Simulation summary

formula	symmetry	functional	remark	result
rhombohedral HgGa₄P₄Te	R3m	MACE-MPA-0 (machine-learned potential)	-	cell volume (hexagonal axes, 30 atoms) 696.7 Å³
tetragonal VFePtPd	I4̄m2	DFT-PBEsol	doubtful	unit cell volume (Z = 2) 107.4 Å³; volume per atom 13.43 Å³
tetragonal MnH₂	P4₁2₁2	DFT (r2SCAN)	-	unit-cell volume (12 atoms) 118.4 Å³
rhombohedral MgAl₂SnO₆	R32	DFT (r2SCAN)	-	cell volume V (hexagonal axes) 285.6 Å³; number of formula units Z 3